CuCd2AlSe4 (I-42m); r²SCAN+rVV10; conventional cell volume: 394.7 Å³; number of formula units Z: 2; volume per atom: 24.67 Å³
H5NCl2 (Imm2); vdW-DF2; cell volume V (Z = 2): 229.8 Å³
CaZnGeSe3 (P-6); DFT (r2SCAN); unit cell volume (6 atoms): 148.0 Å³; volume per atom: 24.67 Å³
TiTaCr (Imma); SevenNet-0 (machine-learned potential); cell volume V: 185.5 Å³; number of atoms in the cell: 12
NaMn4P3 (P4/mmm); DFT (r2SCAN); conventional cell volume: 148.1 Å³; number of atoms in the cell: 8
K2Cu3Ge5O14 (P-1); r²SCAN+U; cell volume: 325.0 Å³; number of atoms in the cell: 24; volume per atom: 13.54 Å³
Sc3Pd2Zn (P4/mmm); DFT (PBEsol); volume of the unit cell: 105.5 Å³; number of formula units Z: 1; volume per atom: 17.58 Å³
Y4AuAl3 (Pmm2); DFT (r2SCAN); unit cell volume (8 atoms): 196.6 Å³